First-principles data

Pb3HfTi2O9 (Cmmm) by r2SCAN -> volume of the unit cell 386.4 Å³, number of formula units Z 2, volume per atom 12.88 Å³